MnZnSe2 in P-4m2
functional: SCAN+rVV10
remark: not the ground state
total spin moment per formula unit: 5.0 μB

W2S5 in Amm2
functional: r²SCAN+rVV10
remark: the magnetic order is undecided
M_tot: 0.00 μB per formula unit

Ba3Sr4O7 in R-3m
functional: r²SCAN+rVV10
magnetic moment: 0.00 μB/formula unit

HfTi2Mo3Si12 in C222
functional: r²SCAN
M_tot: 0.00 μB per formula unit